Simulation summary

Sr5Au2Ga (I4/mcm, no. 140) was studied in DFT (r2SCAN) (remark: metallic, and in good metals electrons carry most of the heat), where its Pugh's ductility index (B/G) equals 2.35, its longitudinal acoustic velocity equals 2.89 km/s, its transverse speed of sound equals 1.51 km/s, its average speed of sound equals 1.69 km/s, its characteristic Debye temperature Θ equals 155 K and its minimum phonon thermal conductivity equals 0.31 W/m·K.

ZrNI (R-3m, no. 166) was studied in r2SCAN+rVV10, where its Pugh's ductility index (B/G) equals 1.94, its longitudinal acoustic velocity equals 3.76 km/s, its transverse speed of sound equals 2.08 km/s, its average speed of sound equals 2.32 km/s, its characteristic Debye temperature Θ equals 250 K and its minimum phonon thermal conductivity equals 0.58 W/m·K.

Within DFT (r2SCAN), LuSF (R-3m) is found to have a Pugh's ductility index (B/G) of 2.07, a longitudinal acoustic velocity of 4.66 km/s, a transverse speed of sound of 2.53 km/s, an average speed of sound of 2.82 km/s, a characteristic Debye temperature Θ of 318 K and a minimum phonon thermal conductivity of 0.78 W/m·K.

Hf5Co4Rh (P4/mmm) was studied in DFT (r2SCAN) (remark: metallic, and in good metals electrons carry most of the heat), where its Pugh's ductility index (B/G) equals 2.06, its longitudinal acoustic velocity equals 4.56 km/s, its transverse speed of sound equals 2.47 km/s, its average speed of sound equals 2.76 km/s, its characteristic Debye temperature Θ equals 325 K and its minimum phonon thermal conductivity equals 0.83 W/m·K.